Calculated properties

According to DFT (PBEsol), TaTeSe (P-3m1, #164) has a density of 8.93 g/cm³, an energy above competing phases of 50 meV/atom and a states at Fermi level of 1.04 per eV per atom. According to r2SCAN meta-GGA, Ag2PdO2 (C2/m, #12) has a shear modulus of 22.0 GPa, a Young's modulus of 61.7 GPa, a Poisson ratio of 0.40, a density of 8.68 g/cm³, a hydrostatic bulk modulus of 93.4 GPa and a universal anisotropy index of 5.9.